{"compound": "GeTa4C4Sn", "space_group": "Imm2", "method": "MACE-MPA-0 (machine-learned potential)", "cell volume (20 atoms) [Å³]": 325.3}